Calculated properties

formula & symmetry & functional & result \\
\hline
PbHf2ZrO7 & P21/m & r²SCAN & unit-cell volume 319.1 Å³; number of formula units Z 2; volume per atom 14.50 Å³ \\
Ge & - & AM05 & unit-cell volume 183.3 Å³; number of atoms in the cell 8 \\